Computed values

formula, symmetry, method, calculated absorption onset energy minus bandgap [eV], photon energy at which the direct absorption coefficient reaches 10 μm⁻¹ [eV], absorption coefficient at 589 nm from direct transitions [per μm], ideal solar conversion efficiency of a 0.5 micron thick PV cell without phonon-assisted absorption [%]
CuMgO4Pd, No. 74, r²SCAN shifted to the HSE06 gap, 0.57, 3.30, 0.00, 7.1
B2S4Sn, No. 66, r²SCAN shifted to the HSE06 gap, 0.50, 3.13, 0.00, 6.2
MnRb2S8Zr3, No. 160, r²SCAN+rVV10 shifted to the HSE06 gap, 0.25, 2.49, 1.5, 21.1
Co3F5O, No. 4, r²SCAN+U shifted to the HSE06 gap, 0.01, 3.03, 0.00, 7.7